Computed values

crystal, symmetry, theory, optical dielectric constant, refractive index n, birefringence Δn, below-bandgap Fresnel reflectance, clamped-ion polarisability [Å³ per formula unit]
tetragonal Ba4TiSb4, #137, HSE06, 8.71, 2.95, 0.088, 0.244, 62.1